Mn1 Rh1 V2 [P4/mmm, #123] | DFT (r2SCAN) | principal EFG component Vzz at the V site 0.57 ×10²¹ V/m² | asymmetry parameter η of the V EFG tensor 0.00 | modulus of the vanadium nuclear quadrupole coupling e²Qq/h 0.714 MHz | highest V NQR frequency 0.153 MHz | principal EFG component Vzz at the Mn site 0.59 ×10²¹ V/m² | asymmetry parameter η of the Mn EFG tensor 0.00
Mg5Au4In [P4/mmm] | DFT (r2SCAN) | principal EFG component Vzz at the In site -0.62 ×10²¹ V/m² | asymmetry parameter η of the In EFG tensor 0.00 | modulus of the indium nuclear quadrupole coupling e²Qq/h 11.5 MHz | highest In NQR frequency 1.91 MHz
Nb3SiTe6 [Pnma] | r²SCAN+rVV10 | principal EFG component Vzz at the Si site -6.81 ×10²¹ V/m² | asymmetry parameter η of the Si EFG tensor 0.58
C₁₁H₂₁N₂O₅P [P2₁, #4] | r²SCAN+rVV10 | principal EFG component Vzz at the P site 5.23 ×10²¹ V/m² | asymmetry parameter η of the P EFG tensor 0.94
ThCr2Si2-type BaRh₂As₂ [I4/mmm, #139] | DFT (r2SCAN) | principal EFG component Vzz at the As site -4.39 ×10²¹ V/m² | asymmetry parameter η of the As EFG tensor 0.00 | modulus of the arsenic nuclear quadrupole coupling e²Qq/h 33.0 MHz | highest As NQR frequency 16.5 MHz
Ni1 S2 Se4 Ta2 [C2/m, #12] | r²SCAN+rVV10 | principal EFG component Vzz at the Ni site -8.80 ×10²¹ V/m² | asymmetry parameter η of the Ni EFG tensor 0.25 | modulus of the nickel nuclear quadrupole coupling e²Qq/h 34.5 MHz | highest Ni NQR frequency 17.4 MHz | principal EFG component Vzz at the Ta site -10.3 ×10²¹ V/m² | asymmetry parameter η of the Ta EFG tensor 0.99
Ru1 Sc1 Y1 [I4mm, #107] | DFT (r2SCAN) | principal EFG component Vzz at the Y site -2.77 ×10²¹ V/m² | asymmetry parameter η of the Y EFG tensor 0.00 | principal EFG component Vzz at the Sc site 1.25 ×10²¹ V/m² | asymmetry parameter η of the Sc EFG tensor 0.00 | modulus of the scandium nuclear quadrupole coupling e²Qq/h 6.64 MHz | highest Sc NQR frequency 1.42 MHz
Rb1 S3 Sn1 Y1 [Pnma, #62] | r²SCAN+rVV10 | principal EFG component Vzz at the Rb site -4.64 ×10²¹ V/m² | asymmetry parameter η of the Rb EFG tensor 0.20 | modulus of the rubidium nuclear quadrupole coupling e²Qq/h 15.0 MHz | highest Rb NQR frequency 7.54 MHz | principal EFG component Vzz at the Y site 2.21 ×10²¹ V/m² | asymmetry parameter η of the Y EFG tensor 0.16
Fr3 Sb1 [P6₃/mmc, #194] | r²SCAN+rVV10 | principal EFG component Vzz at the Sb site 2.86 ×10²¹ V/m² | asymmetry parameter η of the Sb EFG tensor 0.00 | modulus of the antimony nuclear quadrupole coupling e²Qq/h 37.5 MHz | highest Sb NQR frequency 11.3 MHz
Mn2RuIr [P4/mmm] | DFT (r2SCAN) | principal EFG component Vzz at the Mn site -0.95 ×10²¹ V/m² | modulus of the manganese nuclear quadrupole coupling e²Qq/h 7.58 MHz | highest Mn NQR frequency 2.07 MHz | asymmetry parameter η of the Ru EFG tensor 0.00
F1 Fr6 H5 [C2/m, #12] | r²SCAN+rVV10 | principal EFG component Vzz at the F site 0.048 ×10²¹ V/m² | asymmetry parameter η of the F EFG tensor 0.38
Al2Ti5N3 [R-3m] | DFT (r2SCAN) | principal EFG component Vzz at the Al site -4.03 ×10²¹ V/m² | asymmetry parameter η of the Al EFG tensor 0.00 | modulus of the aluminum nuclear quadrupole coupling e²Qq/h 14.3 MHz | highest Al NQR frequency 4.28 MHz
Cu1 P1 Zn1 [R3m, #160] | DFT (r2SCAN) | principal EFG component Vzz at the Cu site 8.36 ×10²¹ V/m² | asymmetry parameter η of the Cu EFG tensor 0.00 | modulus of the copper nuclear quadrupole coupling e²Qq/h 44.5 MHz | highest Cu NQR frequency 22.2 MHz | principal EFG component Vzz at the Zn site -3.46 ×10²¹ V/m² | asymmetry parameter η of the Zn EFG tensor 0.01
K3 Ni1 Np2 O9 [P3m1, #156] | r²SCAN+U | principal EFG component Vzz at the Ni site -0.01 ×10²¹ V/m² | asymmetry parameter η of the Ni EFG tensor 0.00 | modulus of the nickel nuclear quadrupole coupling e²Qq/h 0.039 MHz | highest Ni NQR frequency 0.020 MHz
Ir1 P1 Sr2 [Amm2, #38] | r²SCAN+rVV10 | principal EFG component Vzz at the P site -2.11 ×10²¹ V/m² | asymmetry parameter η of the P EFG tensor 0.47
KTlW2O8 [C2/c] | DFT (r2SCAN) | principal EFG component Vzz at the K site -0.73 ×10²¹ V/m² | asymmetry parameter η of the K EFG tensor 0.54 | modulus of the potassium nuclear quadrupole coupling e²Qq/h 1.06 MHz | highest K NQR frequency 0.554 MHz | principal EFG component Vzz at the Tl site 16.9 ×10²¹ V/m² | asymmetry parameter η of the Tl EFG tensor 0.26
Nb2Ga [I4/mcm] | DFT (r2SCAN) | principal EFG component Vzz at the Nb site -3.72 ×10²¹ V/m² | asymmetry parameter η of the Nb EFG tensor 0.73 | modulus of the niobium nuclear quadrupole coupling e²Qq/h 28.8 MHz | highest Nb NQR frequency 4.58 MHz | principal EFG component Vzz at the Ga site 6.83 ×10²¹ V/m² | asymmetry parameter η of the Ga EFG tensor 0.00
Rb3TlAt4 [I4/mmm] | r²SCAN+rVV10 | principal EFG component Vzz at the Tl site -3.54 ×10²¹ V/m² | asymmetry parameter η of the Tl EFG tensor 0.00
Cr1 Mn3 Ta4 [P4/mmm, #123] | DFT (r2SCAN) | principal EFG component Vzz at the Cr site 1.42 ×10²¹ V/m² | asymmetry parameter η of the Cr EFG tensor 0.00 | modulus of the chromium nuclear quadrupole coupling e²Qq/h 5.15 MHz | highest Cr NQR frequency 2.57 MHz
La5Ge2Sb [I4/mcm] | DFT (r2SCAN) | principal EFG component Vzz at the Ge site -5.30 ×10²¹ V/m² | asymmetry parameter η of the Ge EFG tensor 0.66 | modulus of the germanium nuclear quadrupole coupling e²Qq/h 25.1 MHz | highest Ge NQR frequency 4.03 MHz | principal EFG component Vzz at the Sb site 0.71 ×10²¹ V/m² | asymmetry parameter η of the Sb EFG tensor 0.00